DFT results

| Compound | Symmetry | Theory | min. optical phonon freq. at Γ (imag. as negative) [cm⁻¹] |
|---|---|---|---|
| Ga5AlCo4Ir2 | I4/mmm, no. 139 | PBEsol | 90.07 |